Computed values

Ba2CaSbO5F (space group I4mm)
functional: r²SCAN
magnetization M: 0.0 μB per atom

Fe3CoPd2Ni6 (space group P4mm)
functional: GGA-PBEsol
magnetization M: 1.2 μB per atom

Sr₂BiF₈ (space group #71)
functional: r²SCAN
magnetization M: 0.0 μB per atom

TiV₂Mn (space group #225), on the lattice of TiV2Mo
functional: r2SCAN+SOC
remark: doubtful: the run may have ended in a false, metastable or unconverged electronic or spin state
magnetization M: 0.3 μB per atom

Lu12Zr10GeSiO42 (space group Cm)
functional: r²SCAN
magnetization M: 0.0 μB per atom

Tl₂AcNpSe₄ (space group #10)
functional: r2SCAN+rVV10
magnetization M: 0.0 μB per atom

CeCo₃B₂ (space group #191)
functional: revPBE
magnetization M: 0.0 μB per atom

LaMnSbO6 (space group P312)
functional: LDA
magnetization M: 0.3 μB per atom

CaLaAgFeO₆ (space group #1)
functional: r2SCAN+U
magnetization M: 0.0 μB per atom

MnIr₂Te₆ (space group #12)
functional: r²SCAN
magnetization M: 0.3 μB per atom

CaRuO₄ (space group #88), +0.5% biaxial strain in the (001) plane
functional: GGA-PBEsol
magnetization M: 0.0 μB per atom

KMn₂O₄ (space group #2)
functional: r2SCAN+U
magnetization M: 0.0 μB per atom

TaOBr3 (space group C2/m)
functional: r2SCAN+rVV10
magnetization M: 0.0 μB per atom

ScAl₃O₆ (space group #14)
functional: r²SCAN
magnetization M: 0.0 μB per atom

NaTbO₂ (space group #141), -1% biaxial strain in the (001) plane
functional: GGA-PBEsol
magnetization M: 1.5 μB per atom

CoPtPdNi (space group #119), (1 0 0) slab, 5.6 Å film
functional: BLYP
magnetization M: 0.9 μB per atom